DFT results

formula	symmetry	case	theory	remark	result
K₂MoO₃S	C2/m	-	DFT (r2SCAN)	-	energy above the convex hull 0.0 meV atom⁻¹; atomization energy per atom 4.68 eV atom⁻¹; mass per unit volume 2.95 g/cm3
SrCaPtAl	R3m	-	r2SCAN+rVV10	-	reflectance at 450 nm 53 %; reflectance at 550 nm 54 %; reflectance at 633 nm 61 %; reflectance at 650 nm 62 %
Cu₂BeGeTe₄	I4̄	conduction electrons	HSE06 with spin–orbit coupling	-	maximum S²σ/τ at 300 K for abs(S) ≥ 100 μV/K 5.0 ×10¹⁰ W/(m K² s)
spinel cadmium chromite	-	-	r2SCAN+U	-	electric field gradient asymmetry η at the oxygen nucleus 0.00; unsigned quadrupole coupling constant (QCC) of O 0.338 MHz; highest NQR transition frequency for O 0.101 MHz
Ca₆Sb₂AsP	P2₁/c	Li(Ca) center, crystallographic site 4e at (0.37, 0.05, 0.25), synthesis conditions most favoring the defect	r2SCAN+rVV10 with HSE06 band edges	further charges may be stable	formation energy with the Fermi level at midgap 1.06 eV
ZnNiSi₂O₆	C2/c	-	r2SCAN+U, with HSE06's ε∞	-	ω_max(Γ) with LO–TO splitting 1129 cm-1
2D heterostructure PtO₂/SnSb₂Te₄	-	-	r2SCAN+rVV10	-	interfacial binding energy (E_b) 17.25 meV Å⁻²; interface spacing 3.014 angstrom
BaTi5O11	P21/c	Ta on Ti's site, site 4e at 0.48 0.51 0.73, in the growth that favours it most	r2SCAN with HSE06 band edges	further charges may be stable	E_form at the VBM (q = +1) -3.54 eV
HfNb₂B₄(1 0 0) surface	Immm	film thickness 7.9 Å	DFT (r2SCAN)	-	specific surface energy 3.4 J/m^2
BiSnF₅	Cc	-	r2SCAN+rVV10	-	mass per unit volume 6.64 g/cm3; decomposition energy (negative if stable) 41 meV atom⁻¹; atomization energy per atom 4.03 eV atom⁻¹
La₅AsSe₄	I4/mmm	-	r2SCAN+rVV10	-	unscreened Drude plasma energy 4.66 eV; smallest eigenvalue of the unscreened plasma frequency tensor 4.27 eV; lowest volume plasmon energy E_p 11.29 eV; opaque-surface solar absorptance α_sol 51 %; fraction of daylight transmitted by a 10-nm-thick film 69 %; energy width ΔE of the hyperbolic window 0.00 eV
RbKPb₂Sb₂	P3m1	-	r2SCAN+rVV10	-	mean Bader basin volume V_Bader of Rb 31.3 Å^3; mean Bader basin volume V_Bader of K 23.5 Å^3; mean Bader basin volume V_Bader of Pb 42.2 Å^3; mean Bader basin volume V_Bader of Sb 45.8 Å^3
Sr₂SnSbAs	P2₁/m	-	r2SCAN+rVV10	-	electron effective mass 0.21 m₀
YScRh	P2₁/m	-	DFT (r2SCAN)	-	D(E_F) 1.05 per eV per atom
La3CuSnSe7	P63	Cu vacancy	r2SCAN+rVV10 with HSE06 band edges	further charges may be stable	charge-state transition level (0/−) referenced to the VBM 0.16 eV; charge-state transition level (0/−) under the CBM 2.02 eV
Co₃C (tricobalt carbide)	Pnma	-	DFT (r2SCAN)	-	mean Bader basin volume V_Bader of Co 9.4 Å^3; mean Bader basin volume V_Bader of C 7.8 Å^3